First-principles data

r2SCAN+rVV10 gives V3O7 in Cc a volume of the conventional unit cell (Z = 4) of 399.6 Å³ and a volume per atom of 9.990 Å³. WC gives GaCuS2 in P3m1 a unit cell volume of 67.67 Å³ and a number of formula units Z of 1. r2SCANh predicts that SrHSeBr in P6_3mc has a unit cell volume (8 atoms) of 224.4 Å³. GGA-PBEsol gives Si6GeCSn4 in C2 a volume of the unit cell of 538.0 Å³, a number of atoms in the cell of 24 and a volume per atom of 22.42 Å³. PET-MAD-S 1.6 (machine-learned potential) predicts that Y4PS3 in Pm-3m has a volume of the unit cell of 172.1 Å³, a number of formula units Z of 1 and a volume per atom of 21.52 Å³. r²SCAN gives Al in I4/mmm a cell volume V (2 atoms) of 31.91 Å³. HSE predicts that CsNa2Bi in Fm-3m has a cell volume of 553.8 Å³ and a number of atoms in the cell of 16. HSE predicts that FePtNi4 in P2/m has a unit cell volume (Z = 1) of 72.48 Å³. r²SCAN predicts that GdRuB2 in Pnma has a unit cell volume of 202.1 Å³, a number of formula units Z of 4 and a volume per atom of 12.63 Å³. rVV10 predicts that BSe in P-3m1 has a unit cell volume of 67.05 Å³ and a number of formula units Z of 2. r²SCAN predicts that Hf2Ta2C3 in R3m has a unit cell volume (hexagonal axes) of 275.9 Å³ and a number of atoms in the cell of 21. SevenNet-0 (machine-learned potential) gives NaAu2PO4 in I-42m a unit cell volume of 226.5 Å³, a number of atoms in the cell of 16 and a volume per atom of 14.16 Å³. r²SCAN predicts that SrNi5Zn7 in Imm2 has a cell volume V (Z = 2) of 361.4 Å³. revTPSS predicts that BaSb2O6 in P-31m has a cell volume of 144.3 Å³ and a number of atoms in the cell of 9. HSE06+D3 predicts that Li2H6S3O in Cm has a cell volume V (24 atoms) of 333.0 Å³. GGA-PBE gives hexagonal La2O3 in P-3m1 a cell volume of 83.71 Å³, a number of formula units Z of 1 and a volume per atom of 16.74 Å³. r²SCAN gives ZnMn2S4 in Fd-3m a cell volume V (Z = 8) of 1034 Å³ and a volume per atom of 18.47 Å³. r²SCAN gives NaYCl2Br2 in R3m a cell volume (hexagonal axes, Z = 3) of 501.3 Å³. r²SCAN predicts that Co3Ga in P6_3/mmc has a unit cell volume (8 atoms) of 91.04 Å³ and a volume per atom of 11.38 Å³. LDA predicts that TlAlPo2 in I4/mcm has a unit cell volume of 497.2 Å³ and a number of formula units Z of 4. r2SCAN+rVV10 gives Fr3TiTe3 in C2/m a unit cell volume (Z = 4) of 1298 Å³. GGA-PBEsol predicts that La2CrIr3P4 in P-4m2 has a cell volume V of 166.7 Å³ and a number of atoms in the cell of 10. HSE predicts that Si2CN4 in Aea2 has a cell volume V of 369.8 Å³ and a number of atoms in the cell of 28. r²SCAN gives In4Hf3O12 in R3 a volume of the conventional unit cell (hexagonal axes) of 694.8 Å³ and a number of formula units Z of 3.